Computed values

When Ni7Ga16TeS32 (C2/m) is calculated with r2SCAN+rVV10, the largest atom-resolved magnetic moment is 1.40 μB, the magnetization is 0.02 T and the energy change from FM to the most stable non-FM ordering is -23.5 meV per magnetic atom. When P3Sc2Y2Zr (Ama2) is calculated with r2SCAN+rVV10 (remark: the magnetic order is undecided), the largest atom-resolved magnetic moment is 0.29 μB, the magnetization is 0.04 T, the magnitude of the spin polarization at the Fermi level is 0.00 % and the energy change from FM to the most stable non-FM ordering is 1 meV per magnetic atom. We ran r2SCAN on AlSn2Zr5 (I4/mcm) (remark: the magnetic order is undecided) and found that its largest atom-resolved magnetic moment is 0.06 μB, its magnetization is 0.03 T, its magnitude of the spin polarization at the Fermi level is 26 % and its energy change from FM to the most stable non-FM ordering is 0.0 meV per magnetic atom. When CuO3Pd2 (Cmme) is calculated with r2SCAN+U (remark: the magnetic order is undecided), the largest atom-resolved magnetic moment is 0.65 μB, the magnetization is 0.00 T, the magnitude of the spin polarization at the Fermi level is 0.00 % and the energy change from FM to the most stable non-FM ordering is -18.5 meV per magnetic atom. When Ba3CoO5 (I4/mcm) is calculated with r2SCAN, the largest atom-resolved magnetic moment is 2.91 μB, the magnetization is 0.00 T and the energy change from FM to the most stable non-FM ordering is -2 meV per magnetic atom. We ran r2SCAN on Co2Cu (Immm) and found that its largest atom-resolved magnetic moment is 1.94 μB, its magnetization is 1.30 T, its magnitude of the spin polarization at the Fermi level is 58 % and its energy change from FM to the most stable non-FM ordering is 157 meV per magnetic atom. We ran r2SCAN on In2Sn5V3 (P4/mbm) and found that its largest atom-resolved magnetic moment is 2.33 μB, its magnetization is 0.00 T and its magnitude of the spin polarization at the Fermi level is 0.00 %. We ran r2SCAN on CoPd2 (Immm) and found that its largest atom-resolved magnetic moment is 2.28 μB, its magnetization is 0.77 T, its magnitude of the spin polarization at the Fermi level is 59 % and its energy change from FM to the most stable non-FM ordering is 114 meV per magnetic atom.